{"formula": "PtMn2Ge", "sg": "P4/mmm, No. 123", "case": "ε_[100] = -2.4%, uniaxial", "xc": "HSE12", "V/N [Å^3/atom]": 16}